Simulation summary

Crystal  Space group  Case  Functional  Result
ScHfZr  I4mm  -  r2SCAN  plasma frequency 3.49 eV; rms Fermi velocity 2.71 ×10⁵ m/s; resistivity times mean free path 11.8 ×10⁻¹⁶ Ω m²; lowest plasma frequency 3.35 eV; highest plasma frequency 3.76 eV; resistivity times mean free path along best axis 10.6 ×10⁻¹⁶ Ω m²
tetragonal EuCrO$_4$  #141  at 300 K  r2SCAN  cubic forces at classical thermal displacements percent of harmonic 16; four phonon percent of heat carrying phonons scattering 9; tunnelling percent of conductivity 3